GaN, F in an interstitial position neighboring a Mn substitutional on Ga; DFT-HSE06 (remark: Mn_Ga–F_i can rearrange into a lower defect); net spin magnetic moment m_s at defect charge +2: 1 μB; net spin magnetic moment m_s at defect charge +1: 2 μB; net spin magnetic moment m_s at defect charge 0: 3 μB; net spin magnetic moment m_s at defect charge -1: 4 μB; net spin magnetic moment m_s at defect charge -2: 5 μB